Computed values

According to rSCAN, KHBr2 (I4/mcm) has a volume of the unit cell of 440.3 Å³ and a number of atoms in the cell of 16. According to r²SCAN, MgMnAu₄Al₂ (#166) has a volume of the unit cell (hexagonal axes, 24 atoms) of 392.9 Å³ and a volume per atom of 16.37 Å³. At the r2SCAN+rVV10 level, C₁₁H₁₃NO (#4) shows a volume of the unit cell (Z = 2) of 443.0 Å³ and a volume per atom of 8.520 Å³. At the SevenNet-l3i5 (machine-learned potential) level, Cs₄F₂ICl (#127) shows a volume of the unit cell of 622.3 Å³ and a number of formula units Z of 2. According to r2SCAN+rVV10, B8Se12S3I6 (P-6c2) has a volume of the unit cell of 1723 Å³ and a number of atoms in the cell of 58. At the HSE12+SOC level, LaPdPb₂ (#63) shows a volume of the unit cell (16 atoms) of 429.5 Å³. At the PET-MAD-S 1.6 (machine-learned potential) level, Hf3CN2 (Fmmm) shows a volume of the unit cell (Z = 4) of 286.3 Å³ and a volume per atom of 11.93 Å³. At the rev-vdW-DF2 level, LiIr (#187) shows a volume of the unit cell of 26.73 Å³ and a number of atoms in the cell of 2. At the PET-MAD-S 1.6 (machine-learned potential) level, D022 TiAl₃ shows a volume of the unit cell (8 atoms) of 125.2 Å³. According to r²SCAN, SrPd₂ (#194) has a volume of the unit cell of 243.6 Å³ and a number of formula units Z of 4. At the GGA-PBEsol level, MgCdZn₂Si₂O₈ (#5) shows a volume of the unit cell (28 atoms) of 334.5 Å³. At the r²SCAN level, Y₆C₂Te₃S (#12) shows a volume of the unit cell of 558.7 Å³ and a number of formula units Z of 2. According to MACE-MPA-0 (machine-learned potential), TiSnO₄ (#65) has a volume of the unit cell (Z = 2) of 139.6 Å³. At the GGA-PBEsol level, InTe (Fm-3m) shows a volume of the unit cell of 233.6 Å³ and a number of formula units Z of 4. At the GGA-PBEsol level, CaMgO2 (Pmmn) shows a volume of the unit cell (8 atoms) of 92.17 Å³. At the MACE-MPA-0 (machine-learned potential) level, AsInO3 (Pna21) shows a volume of the unit cell (20 atoms) of 271.0 Å³ and a volume per atom of 13.55 Å³. According to r²SCAN, Pd2TlIn (Fm-3m) has a volume of the unit cell of 292.8 Å³, a number of atoms in the cell of 16 and a volume per atom of 18.30 Å³. According to HSE, Hf₂GaBi₃ (#115) has a volume of the unit cell of 143.8 Å³ and a number of atoms in the cell of 6. At the WC level, PtPd₂In (#123) shows a volume of the unit cell (4 atoms) of 63.84 Å³ and a volume per atom of 15.96 Å³. At the HSE level, ScIn (#123) shows a volume of the unit cell of 44.69 Å³, a number of atoms in the cell of 2 and a volume per atom of 22.34 Å³. According to LDA, WTa₂S₅Te (#156) has a volume of the unit cell (Z = 1) of 166.8 Å³ and a volume per atom of 18.53 Å³. According to SevenNet-0 (machine-learned potential), Fe₄Co₃ (#139) has a volume of the unit cell of 161.4 Å³ and a number of atoms in the cell of 14. According to r2SCAN+D4, LiYCl₄ (#125) has a volume of the unit cell (12 atoms) of 265.0 Å³. According to r2SCAN+rVV10, K₂InAsCl₆ (#146) has a volume of the unit cell (hexagonal axes, Z = 3) of 894.6 Å³. According to r²SCAN, ZrSi₂ (#191) has a volume of the unit cell of 49.68 Å³ and a number of formula units Z of 1. At the MEAM (force field) level, A15 V₃Ni shows a volume of the unit cell of 105.0 Å³ and a number of atoms in the cell of 8. At the r2SCAN+rVV10 level, beta-RbCuC₂ shows a volume of the unit cell (4 atoms) of 96.92 Å³ and a volume per atom of 24.23 Å³. At the MACE-MPA-0 (machine-learned potential) level, ZrWO₅ (#6) shows a volume of the unit cell of 101.6 Å³ and a number of formula units Z of 1. At the r2SCAN+rVV10 level, KAuSe (Cmme) shows a volume of the unit cell (Z = 4) of 376.1 Å³. At the LDA level, TlHF₂ (#166) shows a volume of the unit cell (hexagonal axes, Z = 3) of 217.4 Å³. According to HSE, LaAcO₂Te (#63) has a volume of the unit cell (20 atoms) of 563.6 Å³. At the PET-MAD-S 1.6 (machine-learned potential) level, Li₂MgSnS₄ (#82) shows a volume of the unit cell of 356.8 Å³ and a number of formula units Z of 2.